Zn2(SeO3)F2 in Pnma, orthorhombic / HSE06 / lattice thermal conductivity along a at 300 K by the Boltzmann equation in HSE06: 2.32 W/(m K) / lattice thermal conductivity along b at 300 K by the Boltzmann equation in HSE06: 3.46 W/(m K) / lattice thermal conductivity along c at 300 K by the Boltzmann equation in HSE06: 2.28 W/(m K) / free path beyond which half of the heat is carried at 300 K by the Boltzmann equation in HSE06: 17.4 nm / mean lattice thermal conductivity with one isotope of each element at 300 K by the Boltzmann equation in HSE06: 2.71 W/(m K) / share of the heat-carrying phonons' scattering that is by four-phonon collisions at 300 K by the Boltzmann equation in HSE06: 6.4 %
Lu3Cu6ScIn2O12 in C2/m, monoclinic / HSE06 / lattice thermal conductivity along a at 300 K by the Boltzmann equation in HSE06: 12.37 W/(m K) / lattice thermal conductivity along b at 300 K by the Boltzmann equation in HSE06: 13.89 W/(m K) / lattice thermal conductivity along c at 300 K by the Boltzmann equation in HSE06: 18.07 W/(m K) / free path beyond which half of the heat is carried at 300 K by the Boltzmann equation in HSE06: 171.0 nm / mean lattice thermal conductivity with one isotope of each element at 300 K by the Boltzmann equation in HSE06: 14.84 W/(m K) / share of the heat-carrying phonons' scattering that is by four-phonon collisions at 300 K by the Boltzmann equation in HSE06: 9.0 %